[r2SCAN] BaBeO4Si [F-43m]: atomic volume = 14.4 Å^3/atom
[r2SCAN] Be7Cr4Fe [P-3m1]: shear modulus = 136.2 GPa, Young's modulus = 291 GPa
[phonons alone in PBEsol, at 300 K] In4LiPt2 [P4/mmm]: electron mean free path at room temperature = 14.7 nm
[PBEsol] lanarkite-type dilead molybdate: minimum eigenvalue of the hole effective-mass tensor = 1.37 m_0, hole effective mass in the heaviest direction = 40.98 m_0, hole density-of-states effective mass = 4.29 m_0, vertical energy spacing from the valence band edge to the next band below = 0.38 eV, minimum VB1–VB2 splitting over states near the VBM = 0.22 eV, magnitude of the exchange splitting of the valence band edge = 0.00 eV
[PBEsol+D3(BJ)] AlInSi [F-43m], keeping the LiAlSi lattice: density of electronic states g(E) within roughly 0.2 eV on either side of the Fermi level = 0.352 states/eV per atom, average electron speed at the Fermi level = 9.124 10⁵ m/s
[r2SCAN] Pb2SeTe [P4mm]: a = 4.502 Å, unit-cell edge length c = 6.454 Å, density = 7.882 g/cm3, mean NN distance = 3.030 Å, shortest Te–X distance (X in the first shell) = 3.143 Å, largest Te–ligand distance in the first coordination shell = 3.312 Å
[PBEsol] LiAgMn2O5 [C2/m]: net magnetic moment μ = 0.00 Bohr magnetons per atom
[r2SCAN] Bi4Na11 [Pm-3m]: formation enthalpy = -0.47 eV per atom